{"formula": "HfZrSnSe6 (hafnium zirconium tin selenide)", "sg": "R3", "xc": "HSE", "calculated band gap Eg [eV]": 0.65}
{"formula": "intermetallic FePd12Pt3", "sg": "P4/mmm", "xc": "r2SCAN + SOC", "spin magnetization μ₀M [T]": 0.40}
{"formula": "Al4AsBi3", "sg": "P-43m", "xc": "HSE", "lowest q = 0 optical phonon frequency ν_opt (minus sign if imaginary) [cm^-1]": 50.49}
{"formula": "diamond cubic Si", "sg": "Fd-3m", "case": "Bi on Si's site next to interstitial C", "xc": "HSE", "remark": "the host may rearrange around Bi_Si–C_i(0)", "binding energy for Bi(Si)^{1+} + C(i)^{1-} → (Bi(Si)–C(i))^{0} (energy released on pairing) [eV]": 0.82}
{"formula": "W2CoB2", "sg": "Immm", "xc": "r²SCAN", "calculated band gap Eg [eV]": 0.00}
{"formula": "Pnma NiGe(101) on Fm-3m TiN(100)", "xc": "r2SCAN+rVV10", "work of separation per unit area [J m⁻²]": 1.90, "shortest interatomic distance across the interface [Å]": 1.96, "ΔΦ (NiGe relative to TiN) [eV]": 1.91}
{"formula": "BaCa(BO3)F", "sg": "Cm", "xc": "r²SCAN", "single-crystal elastic constant C46 [GPa]": 1.2}
{"formula": "K2WO4 (potassium tungsten oxide)", "sg": "C2/m", "xc": "TASK", "calculated direct–fundamental bandgap difference (TASK) [eV]": 0.14}